| Formula | Symmetry | Method | γ_surf [J m⁻²] |
|---|---|---|---|
| Hf2AlGe3 (111) surface | Amm2 | r2SCAN meta-GGA | 1.54 |